DFT results

r2SCAN meta-GGA gives Hf3NbO in Pm-3m a volume of the unit cell (Z = 1) of 87.65 Å³.
EAM (force field) predicts that W7Co in Cmmm has a cell volume of 249.2 Å³ and a number of atoms in the cell of 16.
DFT (PBEsol) predicts that Sn4Ge2Se3Te3 in P2/m has a volume of the conventional unit cell (Z = 1) of 323.0 Å³.
BLYP predicts that YNi2 in Fd-3m has a unit-cell volume (Z = 8) of 388.4 Å³.
DFT (PBE) predicts that In6NP3Sb2 in P3m1 has a unit cell volume of 332.0 Å³, a number of atoms in the cell of 12 and a volume per atom of 27.67 Å³.
DFT-LDA gives Li2SnI6 in R-3 a volume of the conventional unit cell (hexagonal axes) of 842.7 Å³, a number of atoms in the cell of 27 and a volume per atom of 31.21 Å³.
r2SCAN meta-GGA predicts that Sc8Ti13C19 in P3 has a cell volume V (40 atoms) of 469.2 Å³ and a volume per atom of 11.73 Å³.
SevenNet-0 (machine-learned potential) gives Li2UTe3 in C2/m a unit cell volume (24 atoms) of 666.7 Å³ and a volume per atom of 27.78 Å³.